DFT-LDA run on trigonal cobalt diiodide [P-3m1] (remark: other calculations of this phase find no net moment) finished: net magnetic moment = 1.00 μB per formula unit
r2SCAN meta-GGA run on triclinic Cu2Hf2O5 [P-1] finished: net magnetic moment = 0.00 μB per formula unit
DFT (PBEsol) run on cubic chromium monophosphide [Fm-3m] (remark: another spin order may be lower) finished: net magnetic moment = 2.56 μB per formula unit
TPSS run on MnRuPt2Ni4 [Pmm2] (remark: another spin order may be lower) finished: net magnetic moment = 8.69 μB per formula unit